C (Fmmm, No. 69) by rev-vdW-DF2 → unit cell volume 70.28 Å³, number of atoms in the cell 8
GaRh3Se6 (I41/amd, No. 141) by DFT-r2SCAN → unit cell volume (80 atoms) 1719 Å³
SOD-MgO by DFT-PBE → unit cell volume (Z = 6) 178.2 Å³
PbCu16Zn8Ge7S32 (P-4, No. 81) by r2SCANh → unit cell volume 1203 Å³, number of atoms in the cell 64, volume per atom 18.80 Å³
Al5PAs4 (R3m, No. 160) by DFT-r2SCAN → unit cell volume (hexagonal axes, 30 atoms) 671.0 Å³
ZrMoSe3Te (P3m1) by BEEF-vdW → unit cell volume (6 atoms) 154.9 Å³, volume per atom 25.82 Å³
ScZn2 (I4/mmm, No. 139) by DFT-PBEsol → unit cell volume (6 atoms) 98.46 Å³
Zr2As2O (C2/m, No. 12) by MACE-MPA-0 (machine-learned potential) → unit cell volume (Z = 4) 403.4 Å³